Calculated properties

crystal & symmetry & case & functional & remark & κ_l,b (300 K, BTE, r2SCAN, mass substitution on one element) [W m-1 K-1] & κ_L along c at 300 K (r2SCAN BTE, mass of one atomic species changed) [W m-1 K-1] \\
\hline
Nb₃N₂ & R3̄c, no. 167 & temperature: 300, mass of: N, mass: 35.0 & Boltzmann equation in r2SCAN, with N's mass set to 35 & without scattering by electrons; metallic, and in good metals electrons carry most of the heat; the lattice part leaves out scattering by electrons, so may be too high & 31.57 & 31.21 \\